At the r²SCAN+rVV10 level, orthorhombic LiAuSe (space group Cmme) shows a magnetic moment of 0.00 μB/formula unit.
According to GGA-PBEsol, orthorhombic Co₂LiCuO₈ (space group Immm) (remark: another spin order may be lower) has a total spin moment per formula unit of 5.05 μB.
According to DFT-LDA, tetragonal LiMnAs (space group P4/nmm) (remark: not the ground state) has a net magnetic moment of 1.47 μB per formula unit.
At the DFT-LDA level, orthorhombic Ba₂TiRuO₆ (space group Pmm2) shows a magnetic moment of 0.00 μB/formula unit.
At the r²SCAN+rVV10 level, monoclinic CsCuCrTeSe₂ (space group P2₁/m) shows a magnetic moment of 2.7 μB per formula unit.
At the r²SCAN+U level, α-dimanganese silicate (remark: in its own antiferromagnetic order) shows a magnetic moment per formula unit of 0.00 μB.
According to LAK, monoclinic H₄CuO₂F₂ (space group C2/m) (remark: other calculations of this phase find no net moment) has a total spin moment of 1.00 μB/formula unit.
At the rev-vdW-DF2 level, CdCl2-type CoCl2 (space group R-3m) (remark: other calculations of this phase find no net moment) shows a total spin moment of 3.0 μB per formula unit.
At the r²SCAN+rVV10 level, NaWO2N (space group I4cm) shows a total spin moment of 0.00 μB per formula unit.
According to GGA-PBEsol, cubic Ta₂CrFe (space group Pm3̄m) (remark: doubtful) has a magnetic moment of 0.13 μB per formula unit.
At the optPBE-vdW level, hexagonal SmPdZn (space group P6̄2m) (remark: other calculations of this phase find no net moment) shows a magnetic moment per formula unit of 5.93 μB.
At the r²SCAN level, trigonal HfNbCAs (space group P3̄m1) shows a net moment per formula unit of 0.00 μB.